First-principles data

r2SCAN gives KBaBiO4 [I4mm, no. 107] a nearest-neighbour Bi–O distance of 2.02 Å, a nearest-neighbour Ba–O distance of 2.56 Å and a nearest-neighbour K–O distance of 2.67 Å.
r2SCAN gives Ti4RuAg [P4/mmm, no. 123] a (ρλ)_max (worst transport axis) of 37.0 ×10⁻¹⁶ Ω m².
r2SCAN predicts that Cu3In2 [P-3m1, no. 164] has a net spin moment of 0.0 μB/atom.
r2SCAN predicts that ScMgIn6 [P4/mmm, no. 123] has a nearest-neighbour Mg–In distance of 3.19 Å, a d_NN(In–In) of 3.20 Å and a nearest-neighbour Sc–In distance of 3.20 Å.
r2SCAN predicts that CuGaCr4S8 [F-43m] has a magnetic transition temperature (MFA) of 104 K, a paramagnetic Curie temperature θ_p of 72 K and an energy width of the spin-wave spectrum of 28 meV.
r2SCAN predicts that YTi2Rh4Al [R-3m] has an Y 4d contribution to N(E_F) in states per eV per Y atom of 1.14, a Ti 3d contribution to N(E_F) in states per eV per Ti atom of 1.73, a Rh 4d contribution to N(E_F) in states per eV per Rh atom of 0.55 and an Al 3p contribution to N(E_F) in states per eV per Al atom of 0.50.
r2SCAN predicts that ZnGaON [Pmc21] has a nearest-neighbour Ga–N distance of 1.89 Å, a nearest-neighbour Ga–O distance of 1.96 Å and a nearest-neighbour Zn–N distance of 1.96 Å.
r2SCAN gives Fe5Ni2 [I4/mmm] a ΔH_f of 0.0 eV per atom.
r2SCAN gives Sr5InAl2 [I4/mcm, no. 140] a μ_0M_s of 0.016 T and a degree of spin polarisation at the Fermi energy of 40 %.
HSE06 predicts that Mg_Hf–Si_Hf in HfZrO4 [Pc, no. 7] (ordered alloy) (remark: some electrons of Mg_Hf–Si_Hf(-4) may be the host's own; Mg_Hf–Si_Hf(-4) may not be converged) has an E(4-/2-) - E_VBM of 5.27 eV and an E_CBM - E(4-/2-) of 0.31 eV.
HSE06 gives BaAgSi6 [P4/mmm, no. 123] a wavenumber of the lowest-lying optical phonon at the Brillouin zone centre (negative if imaginary) of 44.76 cm⁻¹.
r2SCAN predicts that the (001) surface plane of Sc5GeSe5 [C2/m, no. 12] has a γ_surf of 0.7 J/m^2.
r2SCAN+SOC predicts that electrons in Bi2Te3-type In2Te3 [R-3m] (remark: The undoped crystal's own electrons and holes change the coefficient by 10 μV/K or more up to 10²¹ per cm³ at 300 K, up to 10²¹ at 600 K and up to 10²¹ at 900 K, and the second set's often at heavier doping and lower temperature too. Those values, of which some even have their sign reversed, hang on the overlap, and on giving electrons and holes the same relaxation time. r2SCAN can close a real gap. HSE06 gives these bands no gap) has a 300 K Seebeck coefficient when doped to 1e+18 carriers per cubic centimeter of 4 μV K⁻¹, a 300 K Seebeck coefficient when doped to 1e+19 carriers per cubic centimeter of 4 μV K⁻¹, a 300 K Seebeck coefficient when doped to 1e+20 carriers per cubic centimeter of 4 μV K⁻¹ and a 300 K Seebeck coefficient when doped to 1e+21 carriers per cubic centimeter of -1 μV K⁻¹.
r2SCAN+rVV10 shifted to the HSE06 gap gives AgGaP2S6 [C2, no. 5] a n(0) of 2.59, an electronic contribution to the dielectric constant of 6.69, a refractive index n (λ = 589 nm) of 2.78, a zero-frequency electronic birefringence Δn(0) of 0.365, a refractive-index anisotropy at 589 nm of 0.487 and a photon energy at which the direct absorption coefficient reaches 1 μm⁻¹ of 2.42 eV.
r2SCAN+rVV10 gives Sr2MgAu3Sb4 [P-4m2, no. 115] a plasma frequency of 4.11 eV, a Fermi-surface rms average of v_F of 10.5 ×10⁵ m/s, a resistivity–mean free path product (ρλ) of 33.3 ×10⁻¹⁶ Ω m², a min. plasma freq. of 0.89 eV, a Drude plasma energy (maximum over directions) of 5.00 eV and a ρ_0λ along the best axis of 22.8 ×10⁻¹⁶ Ω m².
r2SCAN gives ScRh3Sn2 [P-3m1, no. 164] a Fermi-level DOS including spin-orbit effects of 0.63 per eV per atom.
r2SCAN predicts that BaNiIn6 [P4/mmm] has a V_zz at the Ba nucleus of 4.89 ×10²¹ V/m², an EFG asymmetry (Ba) of 0.00, a modulus of the barium nuclear quadrupole coupling e²Qq/h of 27.9 MHz, a highest NQR transition frequency for Ba of 13.9 MHz, a V_zz at the Ni nucleus of -1.74 ×10²¹ V/m² and an EFG asymmetry (Ni) of 0.00.
r2SCAN gives Hf2AsP [P6_3/mmc, no. 194] a Hf 5d contribution to N(E_F) in states per eV per Hf atom of 0.40, an As 4s contribution to N(E_F) in states per eV per As atom of 0.005, an As 4p contribution to N(E_F) in states per eV per As atom of 0.039 and a P 3p contribution to N(E_F) in states per eV per P atom of 0.029.
r2SCAN+rVV10 with HSE06 band edges predicts that Ti6O(10-10)/AlGaN2(010) [wurtzite (10-10)] (remark: this method failed a lab check: a barrier's change between two metals on one substrate) has an electron injection barrier of 1.51 eV and a hole injection barrier of 2.87 eV.
r2SCAN gives a statistically disordered mixed crystal of NbTaC (73.3% Nb) [Fm-3m, no. 225] an energy of mixing of -3.1 meV/atom, an Ω (regular solution model) of -0.032 eV per shared site, a ρ of 9.51 g/cm3 and a (V − V_Vegard)/V_Vegard of 0.0 %.
r2SCAN gives crystalline Zr on amorphous HfSiO4 with 2 O/nm² between them (remark: a learned potential made the glass) a vacuum work function of the electrode cleaved from the insulator of 3.655 eV and an unrelaxed work of separation of 2.635 J/m^2.
HSE06 predicts that Ag3TeF7 [Cmc2_1, no. 36] has a computed bandgap of 3.9 eV.
r2SCAN+U predicts that LiCrP2O7 [P2_1, no. 4] has a Pugh ratio (K/G) of 1.41, a speed of longitudinal sound waves of 7.00 km s⁻¹, a shear sound velocity of 4.23 km s⁻¹, a mean sound speed of 4.68 km s⁻¹, a Debye temperature of 618 K and a minimum lattice thermal conductivity of 1.7 W/mK.
RPBE gives β-SeCl4 (remark: it relaxed far from the starting structure) a computed bandgap of 3.1 eV.